- SrNiC<sub>2</sub> (Amm2, #38), free holes: r²SCAN + spin-orbit coupling (remark: The undoped crystal's own electrons and holes change the coefficient by 10 μV/K or more up to 10¹⁹ per cm³ at 300 K, up to 10²⁰ at 600 K and up to 10²¹ at 900 K, and the second set's often at heavier doping and lower temperature too. Those values, of which some even have their sign reversed, hang on the gap, and on giving electrons and holes the same relaxation time. r2SCAN usually makes a gap too narrow. HSE06 gives these bands a gap of 0.51 eV) thermopower at 900 K for a doping level of 1e+18 cm⁻³ -40 μV/K, thermopower at 900 K for a doping level of 1e+19 cm⁻³ -34 μV/K, thermopower at 900 K for a doping level of 1e+20 cm⁻³ 29 μV/K, thermopower at 900 K for a doping level of 1e+21 cm⁻³ 153 μV/K
- InAlSe<sub>2</sub> (I4/mcm, #140), free holes: r²SCAN + spin-orbit coupling (remark: The undoped crystal's own electrons and holes change the coefficient by 10 μV/K or more up to 10²¹ per cm³ at 300 K, up to 10²¹ at 600 K and up to 10²¹ at 900 K, and the second set's often at heavier doping and lower temperature too. Those values, of which some even have their sign reversed, hang on the overlap, and on giving electrons and holes the same relaxation time. r2SCAN can close a real gap. HSE06 gives these bands no gap) thermopower at 900 K for a doping level of 1e+18 cm⁻³ 1 μV/K, thermopower at 900 K for a doping level of 1e+19 cm⁻³ 2 μV/K, thermopower at 900 K for a doping level of 1e+20 cm⁻³ 14 μV/K, thermopower at 900 K for a doping level of 1e+21 cm⁻³ 62 μV/K
- baddeleyite-type HfO<sub>2</sub>, free holes: HSE06 + spin-orbit coupling thermopower at 900 K for a doping level of 1e+18 cm⁻³ 789 μV/K, thermopower at 900 K for a doping level of 1e+19 cm⁻³ 590 μV/K, thermopower at 900 K for a doping level of 1e+20 cm⁻³ 392 μV/K, thermopower at 900 K for a doping level of 1e+21 cm⁻³ 196 μV/K
- Rh2O3 (Pbcn), holes: r²SCAN + spin-orbit coupling (remark: The undoped crystal's own electrons and holes change the coefficient by 10 μV/K or more up to 10¹⁸ per cm³ at 600 K and up to 10¹⁹ at 900 K, and the second set's often at heavier doping and lower temperature too. Those values, of which some even have their sign reversed, hang on the gap, and on giving electrons and holes the same relaxation time. r2SCAN usually makes a gap too narrow. HSE06 gives these bands a gap of 2.53 eV) thermopower at 900 K for a doping level of 1e+18 cm⁻³ -240 μV/K, thermopower at 900 K for a doping level of 1e+19 cm⁻³ 452 μV/K, thermopower at 900 K for a doping level of 1e+20 cm⁻³ 466 μV/K, thermopower at 900 K for a doping level of 1e+21 cm⁻³ 273 μV/K
- YBO<sub>3</sub> (Cmcm, #63), mobile electrons: r²SCAN + spin-orbit coupling thermopower at 900 K for a doping level of 1e+18 cm⁻³ -779 μV/K, thermopower at 900 K for a doping level of 1e+19 cm⁻³ -581 μV/K, thermopower at 900 K for a doping level of 1e+20 cm⁻³ -383 μV/K, thermopower at 900 K for a doping level of 1e+21 cm⁻³ -192 μV/K
- Cu2TiS3 (C2/m), electrons: HSE06 + spin-orbit coupling thermopower at 900 K for a doping level of 1e+18 cm⁻³ -435 μV/K, thermopower at 900 K for a doping level of 1e+19 cm⁻³ -478 μV/K, thermopower at 900 K for a doping level of 1e+20 cm⁻³ -284 μV/K, thermopower at 900 K for a doping level of 1e+21 cm⁻³ -90 μV/K
- K<sub>2</sub>Na<sub>4</sub>Be<sub>2</sub>O<sub>5</sub> (P4<sub>2</sub>/mnm, #136), mobile electrons: HSE06 + spin-orbit coupling thermopower at 900 K for a doping level of 1e+18 cm⁻³ -534 μV/K, thermopower at 900 K for a doping level of 1e+19 cm⁻³ -338 μV/K, thermopower at 900 K for a doping level of 1e+20 cm⁻³ -157 μV/K
- SmOF (R-3m, #166), mobile electrons: hybrid DFT (HSE06) thermopower at 900 K for a doping level of 1e+18 cm⁻³ -743 μV/K, thermopower at 900 K for a doping level of 1e+19 cm⁻³ -544 μV/K, thermopower at 900 K for a doping level of 1e+20 cm⁻³ -346 μV/K, thermopower at 900 K for a doping level of 1e+21 cm⁻³ -149 μV/K